Calculated properties

MgHf2O5 (space group Cmcm); r²SCAN; unit cell volume (32 atoms): 423.7 Å³
TaNbSb2 (space group Imm2); PET-OMAD-S (machine-learned potential); volume of the conventional unit cell: 165.8 Å³; number of formula units Z: 2
TaTiCoIn (space group P4mm); PET-OMat-S (machine-learned potential); conventional cell volume: 66.23 Å³; number of atoms in the cell: 4
Y2TeSeH2 (space group P-6m2); LDA; unit-cell volume: 100.9 Å³; number of formula units Z: 1
Al4TeSe2S (space group P3m1); PET-MAD-S 1.6+D3(BJ) (machine-learned potential); unit cell volume: 203.5 Å³; number of formula units Z: 1
Ca2SiSe4 (space group Ama2); LDA; volume of the unit cell (Z = 4): 682.8 Å³; volume per atom: 24.39 Å³
ScPtNiCu (space group Pmmm); r²SCAN; cell volume (4 atoms): 55.79 Å³
ScZrW4 (space group F-43m); PET-OMAD-S (machine-learned potential); unit-cell volume: 434.0 Å³; number of formula units Z: 4
K3AsS4 (space group I-43m); PBEsol; volume of the conventional unit cell: 436.5 Å³; number of atoms in the cell: 16; volume per atom: 27.28 Å³
K6O2S (space group P-31m); SCAN; unit cell volume (Z = 1): 273.9 Å³
ordered Mg0.5Cd0.5S (space group I-42d); MACE-MPA-0 (machine-learned potential); unit cell volume (16 atoms): 393.7 Å³; volume per atom: 24.61 Å³
K2NaMnO4 (space group Fddd); r²SCAN+U; cell volume: 1990 Å³; number of atoms in the cell: 128
ThNiGe3 (space group P2/m); r²SCAN; cell volume V: 189.1 Å³; number of formula units Z: 2
Ti6HfNb2In3 (space group Cmmm); HSE06; conventional cell volume: 448.2 Å³; number of formula units Z: 2
CuBeGaSe3 (space group Cm); HSE06; volume of the conventional unit cell (Z = 2): 244.1 Å³
ordered Mg0.5Hg0.5I2 (space group P-4m2); SevenNet-l3i5+D3(BJ) (machine-learned potential); unit-cell volume (6 atoms): 238.2 Å³; volume per atom: 39.70 Å³